DFT results

With r²SCAN, we obtain for LaOS (space group Cmce, No. 64) an energy above hull of 0.0 meV/atom, a cohesive energy of 6.14 eV/atom and a density of 5.29 g/cm³.
Calculations on RuSi2 (space group Cmce, No. 64) with strained cells' levels (r²SCAN, without spin-orbit coupling) yield a holes' deformation potential of 1.5 eV.